First-principles data

triclinic C10H12Cl4MnN2 (space group P-1, no. 2) by r2SCAN+rVV10 → cell volume (58 atoms) 716.3 Å³
monoclinic C9H10BF3N3P (space group P21, no. 4) by r2SCAN+rVV10 → cell volume V (Z = 2) 544.3 Å³
orthorhombic PbGe7 (space group Pmm2, no. 25) by GFN1-xTB (tight binding) → unit cell volume 209.1 Å³, number of formula units Z 1, volume per atom 26.13 Å³
monoclinic Cu3BrI2 (space group Cc, no. 9) by PBE → cell volume V 637.0 Å³, number of atoms in the cell 24
monoclinic Sc4Ta3NbO16 (space group C2, no. 5) by r2SCAN → cell volume V 562.9 Å³, number of atoms in the cell 48, volume per atom 11.73 Å³
tetragonal K2ZnGeO4 (space group I-4, no. 82) by PBEsol → cell volume V 241.3 Å³, number of atoms in the cell 16
Hf3TiS8 (space group R-3m) by r2SCAN+D3(BJ) → unit cell volume (hexagonal axes) 793.7 Å³, number of formula units Z 3
monoclinic AgGeSiP3 (space group Cm, no. 8) by r2SCAN → unit cell volume 241.3 Å³, number of atoms in the cell 12
tetragonal KAgMgTe2 (space group I-4m2, no. 119) by r2SCAN+rVV10 → unit-cell volume (Z = 2) 302.4 Å³, volume per atom 30.24 Å³
Lu2Ir6B (space group P4/mmm) by r2SCAN → unit cell volume 135.5 Å³, number of formula units Z 1, volume per atom 15.06 Å³
tetragonal Zn2STe (space group P-4m2, no. 115) by PET-OMAD-S (machine-learned potential) → volume of the conventional unit cell 93.49 Å³, number of formula units Z 1, volume per atom 23.37 Å³
rhombohedral SrB2PbO6 (space group R-3, no. 148) by r2SCAN → unit-cell volume (hexagonal axes, 30 atoms) 380.7 Å³, volume per atom 12.69 Å³
cubic ordered Sn0.5Si0.5O2 (space group F-43m, no. 216) by PET-MAD-S 1.6+D3(BJ) (machine-learned potential) → conventional cell volume (24 atoms) 530.6 Å³
tetragonal KMnTe2 (space group I-4m2, no. 119) by r2SCAN+rVV10 → volume of the unit cell 261.6 Å³, number of atoms in the cell 8
cubic Li3Cd28VSe32 (space group P-43m, no. 215) by r2SCAN+rVV10 → cell volume 1774 Å³, number of atoms in the cell 64
tetragonal Sr5Bi2OS (space group P4/mmm, no. 123) by r2SCAN+rVV10 → cell volume 279.7 Å³, number of formula units Z 1